Computed values

Zn$_{3}$CdMg$_{2}$Se$_{6}$ (P3m1)
functional: PBEsol
cell volume V: 294.3 Å³
number of atoms in the cell: 12

Y2FeCo (R3m)
functional: r2SCAN+rVV10
unit cell volume (hexagonal axes): 269.2 Å³
number of atoms in the cell: 12

BeCd$_{8}$Te$_{9}$ (C222)
functional: r2SCAN+rVV10
conventional cell volume (36 atoms): 1067 Å³

CaSn2BrCl5 (Amm2)
functional: r2SCAN+rVV10
cell volume: 453.8 Å³
number of formula units Z: 2

TiHfBS (P6$_{3}$mc)
functional: MACE-MPA-0 (machine-learned potential)
unit-cell volume: 117.0 Å³
number of formula units Z: 2

GaIn$_{5}$P$_{6}$ (P$\bar{4}$m2)
functional: r²SCAN
unit cell volume: 297.1 Å³
number of atoms in the cell: 12

Na2CoNiO4 (P-3m1)
functional: PBE
unit-cell volume (Z = 1): 79.57 Å³

Nb$_{2}$TaN$_{3}$ (I4/mmm)
functional: PET-OMat-S (machine-learned potential)
unit-cell volume (12 atoms): 132.7 Å³